DFT results

tetragonal Co-Pt-Ni-Al compound CoPtNi2Al4 (P4mm) was studied in PBEsol+DMFT, where its γ equals 16.496 mJ/(mol K²). Within PBEsol+DMFT, tetragonal hafnium manganese arsenide HfMn2As2 (I4/mmm) ((110) plane strained biaxially by +1%) is found to have a γ of 14.655 mJ/(mol K²).